Simulation summary

Compound & Theory & Remark & Mass density of the insulator [g/cm^3] & Optical dielectric constant of the insulator \\
\hline
a-In0.8La0.2O1.5 on a 4H-SiC substrate & r²SCAN & a learned potential made the glass & 6.433 & 4.250 \\
a-Hf0.5Y0.5O1.07N0.46 on a GaN substrate & r²SCAN & a learned potential made the glass & 7.168 & 4.682 \\